Simulation summary

When Fe3Ir13 in Amm2 is calculated with PBEsol+DMFT, the electronic heat capacity coefficient γ is 90.67 mJ/(mol K²).

When Sc3Cu2Si4 in C2/m is calculated with r²SCAN, the energy above hull is 17 meV/atom, the cohesive energy is 4.95 eV/atom, the states at Fermi level is 0.26 per eV per atom, the unenhanced Sommerfeld coefficient is 5.58 mJ/(mol K²) and the density is 4.35 g/cm³.

When Mn2CoRu in P4/mmm is calculated with r²SCAN, the energy above hull is 34 meV/atom, the cohesive energy is 4.51 eV/atom, the states at Fermi level is 0.58 per eV per atom, the unenhanced Sommerfeld coefficient is 5.48 mJ/(mol K²) and the density is 8.94 g/cm³.

We ran r²SCAN on Sc3O2N in Immm and found that its energy above hull is 17 meV/atom, its cohesive energy is 6.66 eV/atom, its states at Fermi level is 0.30 per eV per atom, its unenhanced Sommerfeld coefficient is 4.20 mJ/(mol K²) and its density is 4.51 g/cm³.